Within PET-OMat-S (machine-learned potential), sodium antimony hexafluoride (Fm-3m) is found to have a unit-cell volume (Z = 4) of 607.3 Å³.